Simulation summary

1. OsHoB₂ (space group Pnma, orthorhombic): r²SCAN N(E_F) with SOC 0.31 per eV per atom
2. Ba2ScBiO2Te3 (space group Cm): r²SCAN hole effective mass (harmonic mean over directions) 0.668 m_0
3. AuRu₄Zr₅ (space group P4/mmm, tetragonal): r²SCAN imaginary dielectric function ε_2 (interband only) at 3 eV 17, imaginary dielectric function ε_2 (interband only) at 5 eV 13
4. PtSrBaGe (space group R3m, rhombohedral): r²SCAN+rVV10 G-modulus 8.9 GPa, Young's modulus (Y) 23.6 GPa, Poisson's ratio 0.33, density 5.74 g/cm^3, B 19.9 GPa, A_U 6.3
5. AlGaBaS₄ (space group P4/nbm, tetragonal): r²SCAN+rVV10 and r²SCAN α_e 1.35, electron polaron stabilization energy 45 meV, polaronic electron mass 0.51 m_0, Frohlich coupling strength for holes 2.30, polaronic binding energy of a hole 77 meV, polaron-renormalized hole effective mass 1.9 m_0
6. distrontium stannate (space group Cmce, orthorhombic), -3% equibiaxial strain in (100), other strain components zero: MACE-MPA-0+D3(BJ) (machine-learned potential) lowest optical-branch frequency at the BZ center (negative for an imaginary mode) 15.00 cm-1
7. WVZr (space group Imma, orthorhombic): r²SCAN average interband contribution to Im(ε) in the 800–2500 nm range 45
8. PbInNi₄La₂ (space group P2/m, monoclinic), (2,2) superlattice: GGA-PBEsol ΔH_f -0.40 eV atom⁻¹